Calculated properties

- CrFeMn12W2 (Imm2): MACE-MPA-0 (machine-learned potential) cell volume V (Z = 2) 382.1 Å³, volume per atom 11.94 Å³
- AlSn2GeC3N (Pm): HISS cell volume (Z = 1) 106.2 Å³, volume per atom 13.28 Å³
- TiSiO4 (I41/a): DFT (PBEsol) volume of the conventional unit cell 210.8 Å³, number of atoms in the cell 24, volume per atom 8.782 Å³
- AlGa2InO8Zn2 (C2/m): DFT (PBEsol) cell volume (28 atoms) 300.9 Å³
- Cl4F2K2Pt (I4/mmm): r2SCAN meta-GGA unit-cell volume 418.7 Å³, number of formula units Z 2
- Ga2InN4Sc (P-42m): MACE-MPA-0 (machine-learned potential) unit cell volume 107.6 Å³, number of formula units Z 1, volume per atom 13.45 Å³
- Co5(HPO4)2(PO4)2·4H2O (C2/c): r2SCAN+U unit cell volume (156 atoms) 1423 Å³, volume per atom 9.120 Å³
- Be2S4SeZn3 (I-4m2): PBE0+SOC unit cell volume 362.6 Å³, number of formula units Z 2
- HfO4Zr (R-3m): DFT (PBEsol) cell volume V (hexagonal axes, 18 atoms) 192.5 Å³
- AsCd2Sb3Sn2 (C2): r2SCAN+rVV10 volume of the unit cell (16 atoms) 523.0 Å³
- GeInRh2Y (P4/nmm): DFT (PBEsol) volume of the conventional unit cell (Z = 2) 185.2 Å³, volume per atom 18.52 Å³
- NbNiAg (P63/mmc): rVV10 volume of the unit cell 93.16 Å³, number of atoms in the cell 6
- SrAu2GeO4 (I222): r2SCAN meta-GGA unit-cell volume 261.3 Å³, number of atoms in the cell 16
- ScNbSb (Pnma): r2SCAN meta-GGA unit cell volume 254.3 Å³, number of atoms in the cell 12
- tetragonal PbTiO3 (P4mm): DFT (PBEsol) volume of the unit cell (5 atoms) 63.50 Å³, volume per atom 12.70 Å³
- CHf2N2Ta (Pm): SCAN unit cell volume (12 atoms) 136.3 Å³, volume per atom 11.36 Å³
- HfMgSe3 (P-31m): r2SCAN meta-GGA unit cell volume 238.1 Å³, number of formula units Z 2
- Fe2TiAl (Fm-3m): r2SCAN meta-GGA unit cell volume (Z = 4) 197.9 Å³, volume per atom 12.37 Å³
- BaAlSn (P-6m2): r2SCAN+rVV10 volume of the conventional unit cell (Z = 1) 96.21 Å³
- GdNiIr4 (Cmmm): r2SCAN meta-GGA conventional cell volume 394.6 Å³, number of formula units Z 4
- AgAlCuGaSe4 (Pm): HSE06 hybrid DFT volume of the conventional unit cell 187.7 Å³, number of formula units Z 1
- Al2CuY (Cmcm): r2SCAN meta-GGA cell volume 289.4 Å³, number of formula units Z 4
- Sc2Ga3N5 (Pmn21): r2SCAN meta-GGA unit cell volume (40 atoms) 459.6 Å³
- Au6Ni5 (Immm): r2SCAN meta-GGA conventional cell volume (22 atoms) 326.4 Å³
- spinel Fe2MnO4 (Fd-3m): r2SCAN meta-GGA unit cell volume (Z = 8) 604.4 Å³, volume per atom 10.79 Å³
- Cl4MoORb3 (P4/mmm): r2SCAN+rVV10 unit cell volume 214.1 Å³, number of formula units Z 1
- AsBa2In2P3Sr (Cm): r2SCAN meta-GGA unit cell volume 519.7 Å³, number of atoms in the cell 18
- Pt2SnS6 (P-3m1): r2SCAN+rVV10 unit-cell volume (9 atoms) 181.3 Å³
- Pt4Au (R-3m): DFT-LDA unit cell volume (hexagonal axes) 227.8 Å³, number of formula units Z 3
- Ta3Ge4Si2 (C222): DFT (PBEsol) cell volume 275.4 Å³, number of atoms in the cell 18
- L10 MnPt: DFT (PBEsol) unit cell volume 27.80 Å³, number of atoms in the cell 2
- BaSr3Si8 (P-3m1): PET-MAD-S 1.6 (machine-learned potential) cell volume V 288.2 Å³, number of formula units Z 1